CuCoBr4 (I-4) / r2SCAN+U+rVV10 / saturation magnetisation μ_0M_s 0.14 T
Y2FeCoSi2 (P-4m2) / r2SCAN / saturation magnetisation μ_0M_s 0.034 T / spin polarization at the Fermi level -23 %
CuZn2F6 (Pnnm) / r2SCAN+U / saturation magnetisation μ_0M_s 0.11 T
Fr2NaPuI6 (Fm-3m) / r2SCAN+U / saturation magnetisation μ_0M_s 0.12 T
La4AuIn3 (P4/mmm) / r2SCAN / saturation magnetisation μ_0M_s 0.012 T / spin polarization at the Fermi level 16 %
Cs2Pu3O8(SeO3)2 (P-1) / r2SCAN / saturation magnetisation μ_0M_s 0.17 T
Fe3Ni2 (P4/mmm) / r2SCAN / saturation magnetisation μ_0M_s 2.01 T / spin polarization at the Fermi level -59 % [experiment: Fe0.6Ni0.4 (alloy, L1_0, P4/mmm): saturation magnetisation 1.847 T (film, partially ordered, alternate monolayer deposition)]
EuNp(PO4)2 (P-1) / r2SCAN+U / saturation magnetisation μ_0M_s 0.80 T / spin polarization at the Fermi level 100 %
Th7Te12 (P-6) / r2SCAN+rVV10 / saturation magnetisation μ_0M_s 0.003 T / spin polarization at the Fermi level 18 %
C17H14ClCuN5O2 (P-1) / r2SCAN+rVV10 / saturation magnetisation μ_0M_s 0.029 T
EuI2 (Pbca) / r2SCAN+rVV10 / saturation magnetisation μ_0M_s 0.69 T
MgVP2O7 (P-1) / r2SCAN+U / saturation magnetisation μ_0M_s 0.29 T
MnNi15Sb4 (P4/mmm) / r2SCAN / saturation magnetisation μ_0M_s 0.32 T / spin polarization at the Fermi level 14 %
Mn3Cr9S16 (R3m) / r2SCAN / saturation magnetisation μ_0M_s 0.75 T / spin polarization at the Fermi level 100 %
ScNi15Ge4 (P4/mmm) / r2SCAN / saturation magnetisation μ_0M_s 0.066 T / spin polarization at the Fermi level -56 %
Ba7AsS5 (Cmcm) / r2SCAN+rVV10 / saturation magnetisation μ_0M_s 0.024 T / spin polarization at the Fermi level 45 %